Formula  Space group  System  Functional  Remark  Result
SnAu₈Ag₂  No. 12  -  r²SCAN  -  bare Drude plasma energy 6.32 eV; unscreened plasma energy (minimum over polarisation directions) 5.85 eV; localised surface plasmon Q factor (−ε1/ε2) for 633 nm light 2.0; absorptance averaged over the solar spectrum in the opaque limit 22 %; daylight transmittance of a 10 nm film 40 %; spectral width of the hyperbolic regime 0.00 eV
IrFeLaSi₂  No. 119  (100) slab, 10.2 Å film  HSE  doubtful: it includes the strain energy of another functional's geometry  specific surface energy 1.07 J/m2